Calculated properties

ZrNbMn₄ (C2/m, monoclinic) was studied in r2SCAN, where its cell volume V equals 374.9 Å³, its number of formula units Z equals 4 and its volume per atom equals 15.62 Å³.
Within HSE06, Y2ScInN4 (P4/mmm) is found to have a cell volume V (8 atoms) of 106.6 Å³.
Fe2PtNi (Pmmm) was studied in SevenNet-l3i5 (machine-learned potential) (remark: doubtful: it relaxed to a cell whose proportions differ from the given one's by over 8%), where its cell volume V equals 51.28 Å³ and its number of formula units Z equals 1.
2H-ZnSe was studied in MACE-MPA-0 (machine-learned potential), where its cell volume V equals 95.22 Å³, its number of atoms in the cell equals 4 and its volume per atom equals 23.81 Å³.
wurtzite CdS (P63mc) was studied in WC, where its cell volume V (4 atoms) equals 99.75 Å³.
Within SevenNet-l3i5 (machine-learned potential), BaPtAuIn (R3m, rhombohedral) is found to have a cell volume V (hexagonal axes, Z = 3) of 331.9 Å³ and a volume per atom of 27.66 Å³.
Ta₄V₄FeCo₃ (P422, tetragonal) was studied in MACE-MPA-0 (machine-learned potential), where its cell volume V equals 339.1 Å³, its number of atoms in the cell equals 24 and its volume per atom equals 14.13 Å³.
Within rev-vdW-DF2, GeBi₂Te₄ (R-3m, rhombohedral) is found to have a cell volume V (hexagonal axes, 21 atoms) of 680.9 Å³.
CoPt₂Ni (Pmmm, orthorhombic) was studied in PET-OMat-S (machine-learned potential), where its cell volume V (4 atoms) equals 53.50 Å³ and its volume per atom equals 13.37 Å³.
GaICl₄ (C2/m, monoclinic) was studied in rev-vdW-DF2, where its cell volume V (Z = 4) equals 772.1 Å³.
Within PBE+U, Rb₂Co₄O₇ (C2/m, monoclinic) is found to have a cell volume V (Z = 2) of 311.7 Å³ and a volume per atom of 11.99 Å³.
Within r²SCAN+rVV10, Se₈Te₃O (C2, monoclinic) (remark: doubtful: it relaxed to a cell whose proportions differ from the given one's by over 8%) is found to have a cell volume V (Z = 2) of 686.9 Å³.
Within LDA, CsCdI₃ (Pm-3m, cubic) is found to have a cell volume V of 199.8 Å³ and a number of atoms in the cell of 5.
Within PBEsol, MgZnTe₂ (Fdd2, orthorhombic) is found to have a cell volume V of 979.5 Å³ and a number of formula units Z of 8.
Nd₅V₂O₁₂ (C2/m, monoclinic) was studied in r2SCAN, where its cell volume V (38 atoms) equals 536.9 Å³.
Within HSE06, InGa₄As₅ (R3m, rhombohedral) is found to have a cell volume V (hexagonal axes) of 720.8 Å³ and a number of atoms in the cell of 30.
Within LDA, La₄CoIn (F-43m, cubic) is found to have a cell volume V of 2555 Å³, a number of atoms in the cell of 96 and a volume per atom of 26.61 Å³.
Ti₄PdCu (P4/mmm, tetragonal) was studied in r2SCAN, where its cell volume V equals 93.89 Å³, its number of formula units Z equals 1 and its volume per atom equals 15.65 Å³.
MgIn₂S₄ (R-3m, rhombohedral) was studied in r²SCAN+rVV10, where its cell volume V (hexagonal axes, Z = 3) equals 497.3 Å³.
MgAuIn (F-43m) was studied in PBEsol, where its cell volume V equals 265.4 Å³, its number of formula units Z equals 4 and its volume per atom equals 22.12 Å³.
Au₂B₃ (P6₃/mmc, hexagonal) was studied in PET-OMat-S (machine-learned potential), where its cell volume V equals 120.5 Å³ and its number of formula units Z equals 2.
Within PBE+D3(BJ), AuSe2NbO7 (Cmcm) is found to have a cell volume V of 624.6 Å³ and a number of formula units Z of 4.
AgAlOSe (R3m, rhombohedral) was studied in PBE, where its cell volume V (hexagonal axes, Z = 3) equals 233.7 Å³ and its volume per atom equals 19.47 Å³.
TiMnFeCo (F-43m, cubic) was studied in SevenNet-0 (machine-learned potential), where its cell volume V (Z = 4) equals 196.1 Å³.
HfZr₂TiO₈ (C222, orthorhombic) was studied in PBEsol, where its cell volume V equals 321.4 Å³ and its number of formula units Z equals 2.
SnMoSe₄ (P2/m, monoclinic) was studied in r²SCAN+rVV10, where its cell volume V equals 142.6 Å³ and its number of formula units Z equals 1.
Sr3La2Hf3O12 (P1) was studied in r²SCAN+rVV10, where its cell volume V (20 atoms) equals 288.6 Å³ and its volume per atom equals 14.43 Å³.
Within MACE-MPA-0 (machine-learned potential), Sn₃Ge₃P₂N₆ (P-6, hexagonal) is found to have a cell volume V (14 atoms) of 248.9 Å³.
Co₂PtNi (Pmmm, orthorhombic) was studied in PET-OMat-S (machine-learned potential), where its cell volume V (Z = 1) equals 48.85 Å³.
V₆IrCo (Pm-3, cubic) was studied in PET-OMat-S (machine-learned potential), where its cell volume V (Z = 1) equals 105.3 Å³ and its volume per atom equals 13.17 Å³.
GaSbSeTe₂ (C2/m, monoclinic) was studied in HSE06+D3(BJ) (remark: doubtful: it relaxed to a cell whose proportions differ from the given one's by over 8%), where its cell volume V (20 atoms) equals 554.9 Å³.
Within r2SCAN, CsGeF₃ (P2₁/m, monoclinic) is found to have a cell volume V of 227.8 Å³, a number of formula units Z of 2 and a volume per atom of 22.78 Å³.